Ti6Sn2O (space group P-3m1), (0001) surface, ending in Sn over 3 Ti | r2SCAN meta-GGA | E_vac − EF: 4.2 eV